Calculated properties

Task: estimate the PET-OMat-S (machine-learned potential) result for orthorhombic AlNiCu intermetallic (Imma).
Answer: conventional cell volume (12 atoms) 151.8 Å³ and volume per atom 12.65 Å³

Q: What does rigid-ion Morse (force field) give for LiNbO3-type NiTiO3?
A: The conventional cell volume (hexagonal axes) is 304.8 Å³ and the number of formula units Z is 6.

Task: estimate the DFT-r2SCAN result for hexagonal Th2Co3Ga intermetallic (P6_3/mmc).
Answer: conventional cell volume 204.0 Å³, number of atoms in the cell 12 and volume per atom 17.00 Å³

Q: What does PET-OMAD-S (machine-learned potential) give for VMoN2 (P-6m2)?
A: The conventional cell volume (Z = 1) is 36.49 Å³ and the volume per atom is 9.122 Å³.

Q: What does r²SCAN+U give for orthorhombic Rb5Mn6F17 (rubidium manganese fluoride) (Immm)?
A: The conventional cell volume is 903.8 Å³ and the number of formula units Z is 2.

Q: What does DFT-PBE give for orthorhombic Ba2Sn intermetallic (Pnma)?
A: The conventional cell volume (Z = 4) is 535.0 Å³.

Task: estimate the PBE+D4 result for tetragonal AgCuBr2 (silver copper bromide) (P-4m2).
Answer: conventional cell volume 94.44 Å³, number of formula units Z 1 and volume per atom 23.61 Å³

Task: estimate the PET-OMat-S (machine-learned potential) result for Ca2PbN2 (I4/mmm).
Answer: conventional cell volume 180.0 Å³ and number of formula units Z 2

Task: estimate the DFT-PBE result for Li2GeTeO6 (R3).
Answer: conventional cell volume (hexagonal axes, Z = 3) 294.0 Å³

Task: estimate the MACE-MPA-0 (machine-learned potential) result for tetragonal TiNbO4 (titanium niobium oxide) (I-4m2).
Answer: conventional cell volume 150.1 Å³ and number of formula units Z 2

Task: estimate the HSE03 result for trigonal Ta5Mo intermetallic (P-3m1).
Answer: conventional cell volume 105.7 Å³ and number of atoms in the cell 6

Task: estimate the r²SCAN+rVV10 result for orthorhombic ZrTiSi2 (zirconium titanium silicide) (Pmc2_1).
Answer: conventional cell volume 129.8 Å³ and number of formula units Z 2